Simulation summary

Within PBEsol, with HSE06's band energies, GaAl₃P₄ (#215) is found to have an acoustic phonons' share of the holes' resistance, to the nearest 5% of 30 %, a momentum relaxation time of holes of 45 fs, a hole mobility from full matrix elements, along the best axis of 120 cm²/(V s), a size of the Seebeck coefficient with 10¹⁸ holes per cm³, by that model of 500 μV/K, a holes' density-of-states mass on HSE06's bands of 1.38 mₑ and a weighted hole mobility, the mobility times the density-of-states mass to the power 3/2 of 200 cm²/(V s).